{"formula": "orthorhombic BiSbO₃", "sg": "#33", "xc": "DFT-r2SCAN", "remark": "doubtful: two programs disagree under PBEsol", "lattice constant b [Å]": 12.66}